Computed values

At the PET-OMat-S (machine-learned potential) level, trigonal Sc$_{2}$Ir$_{3}$Zn (space group No. 164) shows a volume of the unit cell of 95.24 Å³ and a number of atoms in the cell of 6. According to PBE+U, tetragonal Rb$_{2}$V$_{2}$CrO$_{7}$ (space group No. 113) has a volume of the unit cell (Z = 2) of 469.0 Å³. At the DFT (r2SCAN) level, trigonal WHfNbO$_{6}$ (space group No. 149) shows a volume of the unit cell (Z = 1) of 103.5 Å³ and a volume per atom of 11.50 Å³. According to DFT (r2SCAN), orthorhombic TaVNiIr (space group No. 47) has a volume of the unit cell (4 atoms) of 55.56 Å³. At the r²SCAN+D3(BJ) level, monoclinic BiInSb$_{2}$Te$_{6}$ (space group No. 6) shows a volume of the unit cell of 329.1 Å³, a number of formula units Z of 1 and a volume per atom of 32.91 Å³. At the DFT (r2SCAN) level, tetragonal Ba$_{2}$Mg$_{4}$AgIn$_{3}$ (space group No. 115) shows a volume of the unit cell of 292.7 Å³, a number of atoms in the cell of 10 and a volume per atom of 29.27 Å³. At the r²SCAN+D3(BJ) level, CdI2-type hafnium disulphide shows a volume of the unit cell (3 atoms) of 67.05 Å³. At the DFT (r2SCAN) level, rhombohedral Pb$_{2}$ZnSnS$_{4}$ (space group No. 166) shows a volume of the unit cell (hexagonal axes, Z = 3) of 558.7 Å³ and a volume per atom of 23.28 Å³. According to SevenNet-0 (machine-learned potential), trigonal GeZn$_{5}$O$_{6}$ (space group No. 156) has a volume of the unit cell of 155.9 Å³ and a number of atoms in the cell of 12. According to HISS, monoclinic Cd$_{4}$SSe$_{3}$ (space group No. 6) has a volume of the unit cell (8 atoms) of 220.8 Å³. According to DFT (r2SCAN), orthorhombic YPtAu$_{2}$ (space group No. 59) has a volume of the unit cell of 150.9 Å³, a number of atoms in the cell of 8 and a volume per atom of 18.86 Å³. At the hybrid DFT (HSE06) level, monoclinic Cs$_{2}$Hg$_{2}$S$_{3}$ (space group No. 12) shows a volume of the unit cell (14 atoms) of 457.6 Å³ and a volume per atom of 32.68 Å³. According to DFT (r2SCAN), Ruddlesden–Popper Na$_{2}$Gd$_{2}$Ti$_{3}$O$_{10}$ has a volume of the unit cell of 408.7 Å³ and a number of formula units Z of 2. At the DFT (PBEsol) level, α-scandium shows a volume of the unit cell of 47.27 Å³, a number of atoms in the cell of 2 and a volume per atom of 23.64 Å³. At the DFT (PBEsol) level, tetragonal Li$_{2}$InAlSe$_{4}$ (space group No. 82) shows a volume of the unit cell of 389.0 Å³ and a number of atoms in the cell of 16. According to DFT (r2SCAN), CsCuSe (space group Cmcm) has a volume of the unit cell (Z = 4) of 416.8 Å³. At the DFT (PBEsol) level, rhombohedral antimony shows a volume of the unit cell (hexagonal axes, 6 atoms) of 178.9 Å³ and a volume per atom of 29.81 Å³. According to DFT (r2SCAN), orthorhombic Cd$_{4}$AsSe$_{2}$I (space group No. 42) has a volume of the unit cell of 997.5 Å³ and a number of atoms in the cell of 32. According to r²SCAN+U, rhombohedral TiSb$_{3}$(PO$_{4}$)$_{6}$ (space group No. 146) has a volume of the unit cell (hexagonal axes) of 1374 Å³ and a number of atoms in the cell of 102. At the AM05 level, trigonal CoNiCuGa$_{2}$ (space group No. 156) shows a volume of the unit cell (5 atoms) of 64.65 Å³. According to r²SCAN+D3(BJ), cubic CsInH$_{4}$ (space group No. 216) has a volume of the unit cell of 525.0 Å³ and a number of formula units Z of 4. According to optPBE-vdW, L1₁-ordered PtCu has a volume of the unit cell (hexagonal axes) of 85.35 Å³ and a number of formula units Z of 3. At the DFT (r2SCAN) level, trigonal KCu$_{3}$Se$_{2}$ (space group No. 164) shows a volume of the unit cell (6 atoms) of 152.3 Å³. According to rVV10, 2H-NbS2 (space group P63/mmc) has a volume of the unit cell (6 atoms) of 121.1 Å³ and a volume per atom of 20.19 Å³. According to DFT (r2SCAN), rhombohedral InAlO$_{3}$ (space group No. 161) has a volume of the unit cell (hexagonal axes, 30 atoms) of 304.8 Å³ and a volume per atom of 10.16 Å³. According to DFT (PBEsol), tetragonal Zr$_{2}$TaWN$_{2}$ (space group No. 99) has a volume of the unit cell of 86.69 Å³ and a number of atoms in the cell of 6. According to hybrid DFT (HSE06), rhombohedral YZnAsO (space group No. 166) has a volume of the unit cell (hexagonal axes) of 419.3 Å³ and a number of atoms in the cell of 24. At the DFT (r2SCAN) level, orthorhombic CaLaCu$_{4}$ (space group No. 44) shows a volume of the unit cell of 228.9 Å³ and a number of formula units Z of 2. According to DFT (r2SCAN), tetragonal Sc$_{2}$IrO$_{6}$ (space group No. 136) has a volume of the unit cell (Z = 2) of 210.1 Å³. At the DFT (PBE) level, cubic KCrSe$_{2}$ (space group No. 227) shows a volume of the unit cell (64 atoms) of 1504 Å³ and a volume per atom of 23.50 Å³. At the PET-OMat-S+D3(BJ) (machine-learned potential) level, monoclinic Cu$_{2}$MoO$_{4}$ (space group No. 15) shows a volume of the unit cell (28 atoms) of 388.4 Å³. At the hybrid DFT (HSE06) level, trigonal BaAlAs$_{2}$O$_{8}$ (space group No. 164) shows a volume of the unit cell of 178.6 Å³ and a number of formula units Z of 1.